DFT results

compound; symmetry; method; remark; result
BaMnO(BO3); Pnma; r2SCAN+U; -; magnetic moment 4.00 μB per formula unit
GdY7Si8O28; P1; r2SCAN meta-GGA; the magnetic order is undecided; magnetic moment 7.00 μB/formula unit
CaBiI; I4/mmm; r2SCAN+rVV10; -; total magnetic moment per formula unit 0.00 μ_B
NaNiH3; Pm-3m; r2SCAN meta-GGA; -; total magnetic moment per formula unit 0.00 μ_B
LuHgIn; P-62m; r2SCAN meta-GGA; -; M_tot 0.00 μB per formula unit
Ni2RhIr2; C2/m; r2SCAN meta-GGA; -; net magnetic moment 1.37 μB/formula unit
LiRh; P-6m2; r2SCAN meta-GGA; -; net magnetic moment 0.00 μB/formula unit
Y2AgSe; Cmcm; r2SCAN+rVV10; -; total spin moment per formula unit 0.00 μB
BaRhTeF; P4/nmm; r2SCAN meta-GGA; -; total magnetic moment per formula unit 0.00 μ_B
HfMoO4; C2/m; r2SCAN meta-GGA; -; net magnetic moment 0.00 μB/formula unit
Zr2Al3Si; P63/mmc; r2SCAN meta-GGA; -; total spin moment per formula unit 0.00 μB
VMo2O6; P42/mnm; r2SCAN meta-GGA; -; total spin moment 0.00 μB/formula unit
ThRu4B4; I41/acd; r2SCAN meta-GGA; -; total magnetic moment 0.00 μB/formula unit
Li5OBr3; P4/mmm; r2SCAN meta-GGA; -; magnetic moment 0.00 μB per formula unit
EuTiN2; R-3m; r2SCAN meta-GGA; -; magnetic moment per formula unit 0.00 μB
KLi2MnO3; Cmcm; r2SCAN meta-GGA; -; magnetic moment 0.00 μB per formula unit